First-principles data

crystal, space group, case, functional, remark, result
δ1-LiZnPO4, -, -, r2SCAN meta-GGA, signs depend on the cell's orientation, d32 (SHG) 0.72 pm/V; d31 (SHG) -0.63 pm/V; d33 (SHG) -0.03 pm/V
Sc6IrCo5, Cmmm, -, r2SCAN meta-GGA, -, average volume per atom 15.7 Å³/atom
NiRhSi4, R-3m, -, r2SCAN meta-GGA, -, average volume per atom 14.0 Å³/atom
Cd3O2F2, P21/c, -, r2SCAN meta-GGA, -, enthalpy of formation -1.72 eV per atom
Al2TiV2O10, P-1, temperature: 300, r2SCAN+U, -, "r2SCAN+U Boltzmann-transport lattice thermal conductivity κ_l along the highest-κ direction at 300 K 10.48 W/m·K; orientation-averaged κ_ph at 300 K with all elements monoisotopic (Boltzmann transport, r2SCAN with a Hubbard U correction) 9.21 W/m·K; r2SCAN+U BTE 4ph share of heat-carrying phonon scattering at T = 300 K 3.0 %; r2SCAN+U BTE phonon MFP at 50% thermal conductivity accumulation at 300 K 49.8 nm; a-axis lattice thermal conductivity κ_lat at 300 K (r2SCAN+U, phonon BTE) 9.70 W/m·K; b-axis lattice thermal conductivity κ_l at T = 300 K from Boltzmann transport theory at the r²SCAN+U level 7.42 W/m·K"
LiCaAlN2, P21/c, -, "r2SCANh, of the electrons alone, at long wavelengths", -, birefringence δ 0.072; n 2.145
Rb2ZnSnTe4, I-42m, -, r2SCAN+rVV10, -, closest Zn–Te contact distance 2.71 Å; closest Sn–Te contact distance 2.77 Å; shortest Rb–Rb distance 3.58 Å
Sc2Pd2In, P4/mbm, "(201) surface, ending in Pd over Sc", r2SCAN meta-GGA, -, WF 3.82 eV